Simulation summary

crystal, space group, system, functional, result
Ca2Hf7O16 (calcium hafnium oxide), No. 148, "(0001) surface plane, terminated by 3 O, with 3 Hf beneath", DFT (r2SCAN), outward relaxation of surface O atoms relative to the slab center 0.00 Å
AgSbTe2, R-3m, "(10-11) surface, ending in half a plane of Ag over Te", r²SCAN+rVV10, outward relaxation of surface Ag atoms relative to the slab center -1.80 Å